DFT results

We ran r2SCAN meta-GGA on BaCu2AsF (R-3m) and found that its unit-cell volume (hexagonal axes, Z = 6) is 554.7 Å³.
When LiRhPdSi (F-43m) is calculated with r2SCAN meta-GGA, the volume of the conventional unit cell (Z = 4) is 196.2 Å³.
We ran MACE-MPA-0 (machine-learned potential) on Rh3Ag4 (I4/mmm) and found that its unit-cell volume (14 atoms) is 228.3 Å³.
When PbCu15ZnGa8Al7Te32 (P-4) is calculated with HSEsol, the conventional cell volume is 1747 Å³ and the number of atoms in the cell is 64.
When LiSc2Pt (Fm-3m) is calculated with DFT (PBEsol), the conventional cell volume (16 atoms) is 279.1 Å³.
When CdZn2S3 (P3m1) is calculated with PET-OMAD-S (machine-learned potential), the volume of the unit cell (6 atoms) is 125.8 Å³.
When Co4Rh5 (I4/mmm) is calculated with r2SCAN meta-GGA, the unit cell volume (18 atoms) is 230.6 Å³.
When InGaSbI (P3m1) is calculated with rev-vdW-DF2, the volume of the conventional unit cell is 292.9 Å³ and the number of atoms in the cell is 8.